Computed values

Formula & Symmetry & Case & Theory & Result \\
\hline
Sc₂AuZn₂ & #8 & - & DFT (r2SCAN) & CIELAB lightness L* 78; CIELAB a* (+ red, − green) 3; b* coordinate in CIELAB colour space 6; chroma in the CIE L*a*b* colour space 7 \\
Zr₆IrP₂ & #189 & - & DFT (r2SCAN) & bare Drude plasma energy 3.22 eV; lowest bare plasma energy over all polarisations 2.56 eV; lowest plasmon frequency 17.91 eV; LSPR quality factor −ε′/ε″ (λ = 633 nm) 0.10; absorptance averaged over the solar spectrum in the opaque limit 41 %; visible light transmission (VLT) through a 10 nm film 20 % \\
x-Ca₂SiO₄ & #14 & conduction electrons & r2SCAN + SOC & Seebeck coefficient α for a doping density of 1e+18/cm³ at 600 K -499 μV/K; Seebeck coefficient α for a doping density of 1e+19/cm³ at 600 K -303 μV/K; Seebeck coefficient α for a doping density of 1e+20/cm³ at 600 K -129 μV/K \\
FeCo2Ir & P4/mmm & - & DFT (r2SCAN) & magnetization 1.87 T; DOS spin polarization at E_F -64 % \\
Y₂RuPdGa₄ & #38 & - & DFT (r2SCAN) & spectral reflectance R(λ) at 450 nm 46 %; spectral reflectance R(λ) at 550 nm 49 %; spectral reflectance R(λ) at 633 nm 51 %; spectral reflectance R(λ) at 650 nm 51 % \\
Mg₅Ag₆Sn & #65 & - & DFT (r2SCAN) & ΔE_f -0.17 eV atom⁻¹ \\
Zr₃Ga₇ & #12 & - & DFT (r2SCAN) & imaginary part of the dielectric constant due to interband transitions at 0.5 eV 48; imaginary part of the dielectric constant due to interband transitions at 0.75 eV 42; imaginary part of the dielectric constant due to interband transitions at 1 eV 44; imaginary part of the dielectric constant due to interband transitions at 1.25 eV 32; imaginary part of the dielectric constant due to interband transitions at 1.5 eV 27; imaginary part of the dielectric constant due to interband transitions at 2 eV 25 \\
Fe₂Ga & #194 & - & DFT (r2SCAN) & spectral reflectance R(λ) at 450 nm 51 %; spectral reflectance R(λ) at 550 nm 54 %; spectral reflectance R(λ) at 633 nm 54 %; spectral reflectance R(λ) at 650 nm 54 % \\